## LiYbS2 (lithium ytterbium sulfide) (R-3m)
r2SCAN results
calculated energy gap: 0.00 eV

## LaMnO3 (lanthanum manganite) (C2/c)
r²SCAN+U results
La 5d electron count per atom (filled states): 1.1
barycentre of the filled part of the La 5d band referenced to the Fermi energy: -4.63 eV
La 4f electron count per atom (filled states): 0.2
barycentre of the filled part of the La 4f band referenced to the Fermi energy: -3.75 eV
Mn 3d electron count per atom (filled states): 4.9
barycentre of the filled part of the Mn 3d band referenced to the Fermi energy: -4.50 eV

## WN(0001) (P-6m2)/B4C(010) (Cm) stack
r²SCAN+rVV10 results
minimum interfacial distance: 1.95 angstrom
interfacial dipole energy: 0.51 eV

## AlCu2GaSe4 (I-42m), vacancy on the copper sublattice, optimal growth conditions for forming the defect
r²SCAN with HSE06 band edges results
E_form (EF at midgap): -0.27 eV

## Fe2CoRh8 (C2/m)
r2SCAN results
Vzz at the Fe nucleus: -0.42 ×10²¹ V/m²
ηQ(Fe): 0.14
Vzz at the Co nucleus: 3.20 ×10²¹ V/m²
ηQ(Co): 0.45
Co quadrupolar coupling constant CQ (absolute value): 32.5 MHz
highest Co NQR frequency: 6.81 MHz

## Sb2Sn2Te5 (P-3m1)
r²SCAN+rVV10 shifted to the HSE06 gap results
n⊥c (λ = 589 nm): 3.69
refractive index along the c axis at 589 nm: 4.12

## BaGe2Mg (Pnma)
r2SCAN results
imaginary part of the dielectric constant due to interband transitions at 0.5 eV: 28
imaginary part of the dielectric constant due to interband transitions at 0.75 eV: 21
imaginary part of the dielectric constant due to interband transitions at 1 eV: 17
imaginary part of the dielectric constant due to interband transitions at 1.25 eV: 13
imaginary part of the dielectric constant due to interband transitions at 1.5 eV: 15
imaginary part of the dielectric constant due to interband transitions at 2 eV: 13

## 4H-SiC (P63mc), Be on Si's site next to O on C's site
r2SCAN results
binding energy (> 0 is attractive) for Be_Si^{2-} + O_C^{2+} ⇌ (Be_Si–O_C)^{0}: 3.46 eV

## Cu2InSr2 (Immm)
r2SCAN results
elastic constant C44: 20.8 GPa
elastic constant C55: 24.1 GPa
elastic constant C66: 28.5 GPa

## Au2Ca2Sn (C2/c)
r2SCAN results
absorption cross section per unit volume of a small sphere in water from 400 to 700 nm: 27 μm²/μm³
absorption cross section per unit volume of a small sphere in water from 700 to 1350 nm: 5.2 μm²/μm³

## (100) orthorhombic strontium digermanide surface, terminated by Sr over Ge, from the bulk band edges
r2SCAN results
valence band maximum below the vacuum level: 3.45 eV

## BaxCa1−xZrO3 (x = 0.5)/SrZrxHf1−xO3 (x = 0.75) heterojunction (substrate: PrScO3(001))
a dielectric-dependent hybrid+SOC results
valence band step from the second layer to the first layer: -0.004 eV
calculated energy gap of the first layer: 5.530 eV
calculated energy gap of the second layer: 6.002 eV

## Ag2Ca5Sn (I4/mcm)
r2SCAN results
Ag 4d electron count per atom (filled states): 9.9
barycentre of the filled part of the Ag 4d band referenced to the Fermi energy: -5.10 eV
Sn 5s electron count per atom (filled states): 1.8
barycentre of the filled part of the Sn 5s band referenced to the Fermi energy: -7.10 eV
Sn 5p electron count per atom (filled states): 4.4
barycentre of the filled part of the Sn 5p band referenced to the Fermi energy: -1.67 eV

## (10-11) Y2Zn2Zr3 surface (R3m), terminated by half a plane of Zr over Zn and Y
r2SCAN results
electron work function: 3.13 eV

## GaS8Zr5 (C2/m)
r2SCAN results
elastic constant C44: 28.3 GPa
elastic constant C55: 27.1 GPa
elastic constant C66: 34.3 GPa
elastic constant C15: 1.5 GPa
elastic constant C25: 1.8 GPa
elastic constant C35: 8.3 GPa

## Co2FeAl(100) (Fm-3m)/FePt(001) (P4/mmm) stack
r²SCAN+rVV10 results
work of separation W_sep: 6.53 J/m²
minimum interfacial distance: 2.40 angstrom
interfacial contact potential: -0.298 eV